Within r2SCAN+rVV10, rhombohedral ZrAg2Cl6 (space group R-3) is found to have a net moment of 0.00 μB/formula unit.
Within DFT (LDA), Cu3Au-type Ni3Pt is found to have a total magnetic moment of 2.05 μB/formula unit.